1. gamma-bismuth triborate, F atom occupying an O lattice site, 4e (0.23, 0.58, 0.94): r2SCAN with HSE06 band edges unpaired-spin count for q = +1 0.00, unpaired-spin count for q = 0 1, unpaired-spin count for q = -1 0.00
2. magnesium germanium nitride (Cm, No. 8), Ge interstitial: r2SCAN with HSE06 band edges (remark: further charges may be stable) unpaired-spin count for q = +4 0.00, unpaired-spin count for q = +2 0.00, unpaired-spin count for q = +1 1, unpaired-spin count for q = 0 0.00
3. Mo2SeS3 (P-6m2), Se vacancy: r2SCAN+rVV10 with HSE06 band edges unpaired-spin count for q = 0 0.00, unpaired-spin count for q = -1 1, unpaired-spin count for q = -2 0.00
4. delta-gallium selenide, Br atom occupying a Se lattice site, site at 0 0 0.36, multiplicity 2, Wyckoff letter a: r2SCAN+rVV10 with HSE06 band edges unpaired-spin count for q = +1 0.00, unpaired-spin count for q = 0 1, unpaired-spin count for q = -1 0.00